DFT results

formula	space group	case	method	remark	result	measured
ZrTiPd	P4/nmm, no. 129	-	r2SCAN	-	lowest ω_opt(Γ) (< 0 if imaginary) 82.79 1/cm	-
K₂BaSrSb₂	P4̄m2, no. 115	-	PBEsol	-	lowest ω_opt(Γ) (< 0 if imaginary) 64.09 1/cm	-
SnGeSi	P3̄m1, no. 164	-	GFN1-xTB (tight binding)	-	lowest ω_opt(Γ) (< 0 if imaginary) 33.59 1/cm	-
ordered Cd₀.₇₅Hg₀.₂₅Se	R3m, no. 160	in the unit cell of Cd₃HgS₄	Stillinger-Weber (force field)	-	lowest ω_opt(Γ) (< 0 if imaginary) 41.63 1/cm	-
Zn2SSe	I-42d	+0.5% biaxial strain in the (110) plane	HSE06	-	lowest ω_opt(Γ) (< 0 if imaginary) 80.65 1/cm	-
Cd₂Ga₂S₅	P3̄m1, no. 164	in the unit cell of Mg₂Ga₂S₅	rVV10	-	lowest ω_opt(Γ) (< 0 if imaginary) 35.30 1/cm	-
In₇As₂Sb₅	R3m, no. 160	-1.5% uniaxial strain parallel to [112̄0]	PBEsol	-	lowest ω_opt(Γ) (< 0 if imaginary) 19.80 1/cm	-
Sr₂Pd	Fm3̄m, no. 225	-	LDA	-	lowest ω_opt(Γ) (< 0 if imaginary) 105.3 1/cm	-
RuAgZn₂	Fm3̄m, no. 225	-	HSE06	-	lowest ω_opt(Γ) (< 0 if imaginary) 158.7 1/cm	-
Ga₃AlNAs₃	Pmm2, no. 25	-	GFN1-xTB (tight binding)	-	lowest ω_opt(Γ) (< 0 if imaginary) 51.13 1/cm	-
NaLiH4O2BrI	Pm	at 2 GPa	LDA	-	lowest ω_opt(Γ) (< 0 if imaginary) 67.44 1/cm; ε∞ (isotropic average) 3.248; zero-frequency electronic refractive index (directional average) 1.802	-
Sc3NiCu2	Cmmm	at 4 GPa	r2SCAN	-	lowest ω_opt(Γ) (< 0 if imaginary) 47.29 1/cm	-
Ag₂HgGeS₂TeSe	P1, no. 1	in the unit cell of Ag₂HgSnS₂TeSe	MACE-MPA-0 (machine-learned potential)	-	lowest ω_opt(Γ) (< 0 if imaginary) 18.20 1/cm	-
NaAgLiSb	P63mc	-	vdW-DF3-opt1	-	lowest ω_opt(Γ) (< 0 if imaginary) 42.61 1/cm	-
Ba₃SrZn₂P₂Sb₂	Pm, no. 6	in the unit cell of Ba₃SrZn₂As₂Sb₂	r2SCAN	-	lowest ω_opt(Γ) (< 0 if imaginary) 43.61 1/cm	-
HfZr₃Mo₄N₄	I4mm, no. 107	-	PBEsol	-	lowest ω_opt(Γ) (< 0 if imaginary) 127.6 1/cm	-
CaCu₄In	F4̄3m, no. 216	+1.5% [001] uniaxial strain, lateral dimensions fixed	PBEsol	-	lowest ω_opt(Γ) (< 0 if imaginary) 101.2 1/cm	-
2H-WTe2	P63/mmc	+0.8% uniaxial strain along [0001]	LDA	-	lowest ω_opt(Γ) (< 0 if imaginary) 24.36 1/cm	-
ZrRhPdCu	Pmmm, no. 47	in the unit cell of ZrRhPdAu	PET-OMat-S (machine-learned potential)	-	lowest ω_opt(Γ) (< 0 if imaginary) 111.6 1/cm	-
Pd₅Sn₇	I4mm, no. 107	-4.5% [100] uniaxial strain, lateral dimensions fixed	PBEsol	-	lowest ω_opt(Γ) (< 0 if imaginary) 57.29 1/cm	-
Sc₄LiCu₂Zn	R3̄m, no. 166	-	PET-MAD-S 1.6 (machine-learned potential)	-	lowest ω_opt(Γ) (< 0 if imaginary) 86.15 1/cm	-
Ba4SeTe3	Cmmm	-	SevenNet-l3i5 (machine-learned potential)	-	lowest ω_opt(Γ) (< 0 if imaginary) 27.95 1/cm	-
Ge13C	I-4m2	-2% biaxial strain in the (001) plane	r2SCAN	-	lowest ω_opt(Γ) (< 0 if imaginary) 51.87 1/cm	-
ordered SnS₀.₆Se₀.₄	C2/m, no. 12	-	PET-OMAD-S (machine-learned potential)	-	lowest ω_opt(Γ) (< 0 if imaginary) 26.72 1/cm	-
MgTiO₃	Cmcm, no. 63	-	PBEsol	-	lowest ω_opt(Γ) (< 0 if imaginary) -81.27 1/cm; ε∞ (isotropic average) 5.752; zero-frequency electronic refractive index (directional average) 2.398	MgTiO3 (geikielite (hexagonal), R-3): refractive index = 2.19 (mean index)
K2HfRuO6	Fm-3m	-	PBEsol	doubtful	lowest ω_opt(Γ) (< 0 if imaginary) 155.1 1/cm	-
BiSbO3	Pna21	-3% uniaxial strain along [100]	PBEsol	-	lowest ω_opt(Γ) (< 0 if imaginary) 32.16 1/cm; ε∞ (isotropic average) 5.724; zero-frequency electronic refractive index (directional average) 2.393	-
ordered AlP₀.₇₅As₀.₂₅	P4̄m2, no. 115	-1.6% uniaxial strain parallel to [100]	PBEsol	-	lowest ω_opt(Γ) (< 0 if imaginary) 90.16 1/cm; directionally averaged lattice thermal conductivity κL at 300 K 40.95 W m⁻¹ K⁻¹; lattice contribution to the thermal conductivity normal to the c axis at 300 K 45.74 W m⁻¹ K⁻¹; κL,c(300 K) 31.37 W m⁻¹ K⁻¹; direction-averaged lattice contribution to the thermal conductivity at 300 K with every element isotopically pure 40.95 W m⁻¹ K⁻¹	-
γ''-NbNi3	I4/mmm	+0.5% uniaxial strain along [110]	r2SCAN	-	lowest ω_opt(Γ) (< 0 if imaginary) 181.3 1/cm	-
Mg₅ZnS₂Te₄	P3m1, no. 156	+2.4% equibiaxial strain in (0001)	PBEsol	-	lowest ω_opt(Γ) (< 0 if imaginary) 23.68 1/cm	-
Zr₂TaNb₅S₁₂	P1, no. 1	-	PBEsol	-	lowest ω_opt(Γ) (< 0 if imaginary) 88.44 1/cm	-
Li₂YAlSeS₃	Pm, no. 6	-	r2SCAN	-	lowest ω_opt(Γ) (< 0 if imaginary) 83.62 1/cm; ε∞ (isotropic average) 5.705; zero-frequency electronic refractive index (directional average) 2.389	-